Computed values

1. Au$_{2}$SiBi (R$\bar{3}$m, No. 166): r2SCAN meta-GGA energy width ΔE of the hyperbolic window 0.00 eV, mean imaginary part of the interband dielectric function from 800 to 2500 nm 47
2. LaTlSeTe (R3m, No. 160): r2SCAN meta-GGA static ε$_{r}$ 19.9
3. Ni$_{14}$IrZn (Amm2, No. 38): r2SCAN meta-GGA formation energy from the elements 0.00 eV/atom
4. MoW3Ir2Cu2 (C222): TM density of states within about 0.4 eV of the Fermi energy 0.918 states/eV per atom
5. Sc$_{2}$Ta$_{4}$C$_{3}$P$_{3}$ (C2/c, No. 15): r2SCAN meta-GGA d$_{NN}$(Ta–C) 2.23 Å, d$_{NN}$(Sc–C) 2.30 Å, d$_{NN}$(Sc–P) 2.55 Å
6. ZrPd$_{6}$Si$_{4}$ (P$\bar{6}$m2, No. 187): r2SCAN meta-GGA ε$_{2}$ at 3 eV excluding the intraband (Drude) term 15, ε$_{2}$ at 5 eV excluding the intraband (Drude) term 8.4
7. Fr$_{2}$KGa$_{9}$ (I$\bar{4}$m2, No. 119): r2SCAN meta-GGA 3p orbital population per K atom (occupied states) 6.0, potassium 3p band centre (filled states only, valence band top at zero) -15.77 eV, 4s orbital population per Ga atom (occupied states) 1.1, gallium 4s band centre (filled states only, valence band top at zero) -6.10 eV, 4p orbital population per Ga atom (occupied states) 2.2, gallium 4p band centre (filled states only, valence band top at zero) -3.02 eV
8. Ba4ErRu3O12 (Cm): r2SCAN meta-GGA (remark: 4f levels left out) calculated minimum direct band gap 0.39 eV